## Cd2GeSiP4 (I-4, no. 82), cadmium vacancy defect, Wyckoff 2c, x = 0, y = 0.5, z = 0.25
r2SCAN with HSE06 band edges results
remark: further charges may be stable
zero-phonon energy for electron capture at a centre of charge +2: 1.49 eV
reorganization energy for electron capture by the q = +2 defect: 0.32 eV
average phonon energy for electron capture in charge state +2: 23 meV
lower-bound Huang-Rhys factor for capture of an electron by the defect with charge +2: 13.7
classical barrier for nonradiative electron capture in the +2 charge state: 1.09 eV
peak photon energy emitted if electron capture by the +2 charge state is radiative: 1.18 eV

## MgRh5In4 (P4/mmm)
r2SCAN results
shear modulus G: 74.8 GPa
Young's modulus: 194 GPa
Poisson's ratio (μ): 0.30
density: 10.3 g/cm3
bulk modulus B: 161 GPa
universal anisotropy index A^U: 0.25

## 4H-ZnSe (P63mc)
HSE06 results
computed electronic band gap: 2.50 eV
experimental value: ZnSe (F-43m): band gap = 2.8 eV (0 K)

## CuP2Se (Pbca, no. 61), copper vacancy defect, growth conditions giving the lowest defect formation energy
r2SCAN+rVV10 with HSE06 band edges results
formation energy with the Fermi level at midgap: 0.25 eV

## Ba2MgAg (Cmcm)
r2SCAN results
Re(ε) at 633 nm: -6.5
imaginary relative permittivity (2nk) at 633 nm: 14

## K16LiMgV8Mn6H48 (Fm-3m, no. 225)
r2SCAN+rVV10 results
net magnetization: 0.51 μ_B/atom

## K2Sr3Si3O10 (C2/c, no. 15)
r2SCAN results
non-SOC r2SCAN band gap: 5.32 eV

## BaGeSi3O9 (P-6c2, no. 188)
r2SCAN results
maximum thickness-shear electromechanical coupling coefficient k²: 0.1 %
highest transverse thin-film piezoelectric coefficient e_31,f: 0.08 C/m²
maximum energy harvesting figure of merit: 0.1 GPa

## La2TiPd3As4 (P-4m2)
r2SCAN results
average La Bader charge: 1.61 e
average Ti Bader charge: 1.24 e
average Pd Bader charge: -0.54 e
average As Bader charge: -0.71 e

## Sr3Au3Ga (C2/m, no. 12)
r2SCAN results
average Sr Bader charge: 1.36 e
average Au Bader charge: -1.35 e
average Ga Bader charge: -0.02 e

## C14 TiCr2 (P63/mmc)
revPBE results
formation energy: -0.08 eV atom⁻¹

## Cmcm ScSi (010)/I4/mcm Co2B (110) interface
r2SCAN+rVV10 results
ideal work of separation (W_sep): 3.85 J/m2
shortest interatomic distance across the interface: 2.40 angstrom
Φ(ScSi) − Φ(Co2B): -2.11 eV

## V2RuPt8 (C2/m, no. 12)
r2SCAN results
EFG tensor eigenvalue V_zz for V: -1.64 ×10²¹ V/m²
absolute value of the nuclear quadrupole coupling constant of vanadium: 2.07 MHz
max. NQR freq. (V): 0.443 MHz
EFG tensor eigenvalue V_zz for Ru: -2.12 ×10²¹ V/m²

## 4H-SiC (P6_3mc, no. 186), complex of a magnesium-on-silicon substitution and a magnesium-on-silicon substitution
r2SCAN results
remark: Mg_Si–Mg_Si(-4) may not be converged; Mg_Si–Mg_Si can rearrange into a lower defect
complex binding energy for Mg_Si²⁻ + Mg_Si²⁻ ⇌ (Mg_Si-Mg_Si)⁴⁻ (energy cost of separating the pair): -1.95 eV

## Pu2CuSi2 (C2/m)
r2SCAN results
average Pu Bader charge: 1.10 e
average Cu Bader charge: -0.39 e
average Si Bader charge: -0.91 e

## Zr3CdO (Pm-3m, no. 221)
r2SCAN results
density: 7.40 g/cm3
decomposition energy (negative if stable): 88 meV per atom
crystal binding energy relative to isolated atoms: 5.36 eV atom⁻¹
N(E_F): 0.98 per eV per atom

## Au(111) on Al2O3(0001) (corundum structure)
r2SCAN+rVV10 with HSE06 band edges results
φ_Bn: 5.96 eV
experimental value: Au on Al2O3 (amorphous): Schottky barrier for electrons = 4.1 eV (ALD film on (100) Si, not crystallized, internal photoemission)

## Cd3Be2STe4 (Cm, no. 8)
r2SCAN+D3(BJ) results
volume per atom: 27.1 Å³/atom

## Ra2CuWO6 (I4/mmm)
r2SCAN+U results
formation energy: -2.41 eV atom⁻¹

## NaInThCl6 (P-31c, no. 163)
r2SCAN+rVV10 results
density-of-states mass of conduction electrons: 24 m₀
N_C (300 K): 3e+21 cm^-3
energy offset of the second conduction band from the first: 0.00 eV
effective hole mass: 1.1 m₀
hole density-of-states effective mass: 1.1 m₀
effective density of states in the valence band at room temperature: 2.9e+19 cm^-3

## SnGeO4 (Cmmm, no. 65)
r2SCAN shifted to the HSE06 gap results
direct absorption onset at α = 1 μm⁻¹: 3.79 eV
computed offset of the absorption onset above the band gap: 0.82 eV
direct absorption onset at α = 10 μm⁻¹: 5.12 eV
589 nm absorption coefficient due to k-conserving transitions: 0.00 per μm
ideal solar conversion efficiency of a 0.5 micron thick PV cell without phonon-assisted absorption: 0.3 %

## RbPbRhCl6 (P312)
r2SCAN+rVV10 results
energy above hull (E_hull): 88 meV per atom
crystal binding energy relative to isolated atoms: 3.31 eV atom⁻¹
density: 3.62 g/cm3
ΔE_f with SOC: -1.323 eV atom⁻¹

## Ca2ZnSi3 (Fmmm, no. 69)
r2SCAN results
volume per atom: 20.7 Å³/atom

## LiCuZnSnS2Se2 (P1, no. 1)
TASK results
computed electronic band gap: 1.22 eV